DFT results

Within DFT-HSE06, the gallium vacancy in Ga2ZnGeN4 [I-42m] is found to have a transition level ε(+2/+3) measured from the VBM of 0.47 eV, a transition level ε(+2/+3) measured down from the CBM of 2.52 eV, a transition level ε(-1/0) measured from the VBM of 1.51 eV, a transition level ε(-1/0) measured down from the CBM of 1.48 eV, a transition level ε(-2/-1) measured from the VBM of 1.71 eV and a transition level ε(-2/-1) measured down from the CBM of 1.28 eV.